crystal & space group & case & functional & remark & result \\
\hline
ruthenium palladium silicide (Ru$_{2}$PdSi$_{2}$) & P4/mbm, No. 127 & - & DFT (LDA) & - & heat of formation -0.52 eV atom⁻¹ \\
TmOI & P4/nmm, No. 129 & fluorine on the oxygen site ($\mathrm{F_{O}}$), under the most favorable growth conditions for the defect & r²SCAN+rVV10 with HSE06 band edges & further charges may be stable & formation energy for E$_{F}$ in the middle of the band gap -0.80 eV \\
AgBi$_{3}$O$_{2}$(PO$_{4}$)$_{2}$ & P1, No. 1 & lead on the bismuth site ($\mathrm{Pb_{Bi}}$), Wyckoff position 1a (0.18, 0.59, 0.07) & r²SCAN with HSE06 band edges & further charges may be stable & N$_{unpaired}$ (q = 0) 1; N$_{unpaired}$ (q = -1) 0.00 \\
chromium aluminum boride (Cr$_{3}$AlB$_{4}$) & Pmmm, No. 47 & - & DFT-r2SCAN & - & partial DOS of Cr 3d states at E$_{F}$ per eV and Cr atom 0.48; partial DOS of Al 3p states at E$_{F}$ per eV and Al atom 0.025; partial DOS of B 2p states at E$_{F}$ per eV and B atom 0.033 \\
Sc-Hf-Fe-Bi compound Sc$_{3}$Hf$_{3}$FeBi$_{2}$ & P$\bar{6}$2m, No. 189 & - & r²SCAN + SOC & - & m$_{L}$(Sc) with spins along the c direction -0.003 μB \\
Mg$_{2}$Zn$_{3}$Se$_{3}$Te$_{2}$ & Cm, No. 8 & - & B3LYP & - & calculated band gap 2.64 eV \\
potassium thallium rhodium fluoride (KTlRhF$_{6}$) & P312, No. 149 & - & DFT-r2SCAN & - & spacing between the uppermost valence band and the next one of like spin 0.08 eV \\
rhombohedral BaTiO$_{3}$ & - & ruthenium on the titanium site ($\mathrm{Ru_{Ti}}$) & DFT-HSE06 & - & 300 K emission peak width (FWHM) for capture of a CBM electron by the +1 charge state 0.63 eV \\
Na-Yb-Sn compound Na$_{10}$YbSn$_{12}$ & I$\bar{4}$3m, No. 217 & - & DFT-r2SCAN & - & Sn 5p electron count per atom (filled states) 3.0; occupied Sn 5p band centre relative to the VBM -2.03 eV \\
zirconium titanium sulfide (Zr$_{3}$TiS$_{8}$) & R$\bar{3}$m, No. 166 & mobile holes (h⁺) & HSE06 + SOC & - & thermoelectric power at 900 K and a carrier density of 1e+18 cm⁻³ 719 μV K⁻¹; thermoelectric power at 900 K and a carrier density of 1e+19 cm⁻³ 530 μV K⁻¹; thermoelectric power at 900 K and a carrier density of 1e+20 cm⁻³ 333 μV K⁻¹; thermoelectric power at 900 K and a carrier density of 1e+21 cm⁻³ 145 μV K⁻¹ \\
potassium zinc phosphide (KZnP) & P6$_{3}$/mmc, No. 194 & - & DFT-r2SCAN & - & magnetic moment per atom 0.00 μ_B/atom \\
C2H6MnO6P2 & P-1 & - & r²SCAN+rVV10 & - & energy above the convex hull 34 meV/atom; cohesive energy per atom 4.68 eV atom⁻¹; ρ 2.52 g/cm3 \\
amorphous Ge72Ti22Nb6 oxide & - & - & r²SCAN+rVV10 & a learned potential made the glass & mass density 3.768 g/cm3; Young's modulus E 51.2 GPa; average cation coordination 4.34; average bond length 1.790 Å; energy of formation from the elements -2.11 eV atom⁻¹ \\
beta-V$_{2}$O$_{5}$ & - & interstitial oxygen ($\mathrm{O_{i}}$), Δμ from equilibrium with the host's decomposition products & r²SCAN+rVV10 with HSE06 band edges & - & formation energy in the +2 charge state with the Fermi level at the valence band maximum -0.40 eV; formation energy in the +1 charge state with the Fermi level at the valence band maximum 0.09 eV; formation energy in the 0 charge state with the Fermi level at the valence band maximum 2.09 eV; formation energy in the -1 charge state with the Fermi level at the valence band maximum 5.85 eV; formation energy in the -2 charge state with the Fermi level at the valence band maximum 8.23 eV \\
vanadium sulfide (VS$_{2}$) & R$\bar{3}$m, No. 166 & - & r²SCAN+rVV10 & - & spectral position of the reflectivity minimum 420 nm; dip reflectance 26 % \\
barium palladium indium germanide (BaPdIn$_{2}$Ge) & I4mm, No. 107 & - & DFT-r2SCAN & - & Im ε$_{inter}$ at ħω = 0.5 eV 31; Im ε$_{inter}$ at ħω = 0.75 eV 13; Im ε$_{inter}$ at ħω = 1 eV 11; Im ε$_{inter}$ at ħω = 1.25 eV 16; Im ε$_{inter}$ at ħω = 1.5 eV 17; Im ε$_{inter}$ at ħω = 2 eV 22 \\
silver copper selenide (AgCuSe$_{3}$) & C2/c, No. 15 & - & DFT-r2SCAN & - & heat of formation -0.02 eV atom⁻¹ \\
lanthanum aluminum boride (LaAl$_{2}$B$_{28}$) & P1, No. 1 & - & DFT-r2SCAN & - & rigidity modulus 205 GPa; elastic modulus 456 GPa; Poisson's ratio 0.11; ρ 3.25 g/cm3; K 194 GPa; universal elastic anisotropy index 0.06 \\
Pb$_{2}$TmSbO$_{6}$ & R$\bar{3}$, No. 148 & mobile holes (h⁺) & DFT-HSE06 & - & thermoelectric power at 300 K and a carrier density of 1e+18 cm⁻³ 616 μV K⁻¹; thermoelectric power at 300 K and a carrier density of 1e+19 cm⁻³ 418 μV K⁻¹; thermoelectric power at 300 K and a carrier density of 1e+20 cm⁻³ 227 μV K⁻¹; thermoelectric power at 300 K and a carrier density of 1e+21 cm⁻³ 78 μV K⁻¹ \\
Cs2LiRhBr6 & P-3m1 & - & r²SCAN+rVV10 & - & m$_{h}$* (ab plane) 5.1 m₀; effective mass of holes in the c direction 2.6 m₀ \\
Hf-Mo-Zn compound Hf$_{5}$MoZn$_{4}$ & P4/mmm, No. 123 & - & DFT-r2SCAN & - & compression modulus 129 GPa \\
strontium dysprosium sulfide (SrDy$_{2}$S$_{4}$) & Pnma, No. 62 & at T = 600 K & DFT-r2SCAN & - & median heat-carrier speed in the least thermally conductive direction 1.6 km/s; median relaxation time τ of the heat carriers in the most thermally resistive direction 6.9 ps \\
Sr$_{2}$P$_{2}$S$_{6}$·10H$_{2}$O & P$\bar{1}$, No. 2 & - & r²SCAN+rVV10 & - & energy above the convex hull 25 meV/atom; cohesive energy per atom 3.76 eV atom⁻¹; ρ 2.20 g/cm3 \\
La3PtTe2 & I4/mmm & - & r²SCAN+rVV10 & - & heat of formation -1.57 eV atom⁻¹ \\
Ga$_{5}$AlP$_{4}$As$_{2}$ & Cm, No. 8 & (010)-oriented surface, d$_{slab}$ = 11.7 Å & DFT-PBEsol & - & surface electron affinity 4.31 eV \\
NiReF6 & P-1 & - & DFT-HSE06 & - & calculated band gap 3.88 eV \\
francium sodium gallium fluoride (Fr$_{2}$NaGa$_{3}$F$_{12}$) & R$\bar{3}$m, No. 166 & - & DFT-r2SCAN & - & energy above the convex hull 0.0 meV/atom; ρ 5.25 g/cm3; formation enthalpy with spin-orbit coupling -3.019 eV atom⁻¹ \\
Na3CaMgCr3Si8O24 & P2 & - & r²SCAN+U & - & atomic volume 10.6 Å³ per atom \\
Rh-Ag-Zn compound Rh$_{2}$AgZn$_{9}$ & P4/mmm, No. 123 & - & DFT-r2SCAN & - & mean Bader charge on rhodium atoms -0.69 e; mean Bader charge on silver atoms -0.35 e; mean Bader charge on zinc atoms 0.19 e \\
BiCuSe2 & Pnma & (001) surface, ending in Se over Cu & r²SCAN+rVV10 & - & surface formation energy 0.33 J m⁻² \\
magnesium sulfide (MgS) & R3m, No. 160 & - & r²SCAN shifted to the HSE06 gap & - & E$_{onset}$ (direct absorption, α = 1/μm) 4.58 eV; calculated absorption onset relative to the band gap 0.06 eV; E$_{onset}$ (direct absorption, α = 10/μm) 5.54 eV; direct absorption coefficient at 589 nm 0.00 per μm; ideal solar conversion efficiency of a 0.5 micron thick PV cell without phonon-assisted absorption 0.0 % \\
Mg-Co-Ga compound Mg$_{2}$Co$_{3}$Ga & R$\bar{3}$m, No. 166 & - & DFT-PBEsol & - & magnetic moment per atom 0.60 μ_B/atom \\